Computed values

YMnAl₄ (Pmma) was studied in r²SCAN (remark: metallic, and in good metals electrons carry most of the heat), where its B/G equals 1.36, its longitudinal sound velocity equals 6.69 km/s, its shear sound velocity equals 4.08 km/s, its Debye-averaged speed of sound equals 4.51 km/s, its θD equals 515 K and its κL,min equals 1.2 W m⁻¹ K⁻¹.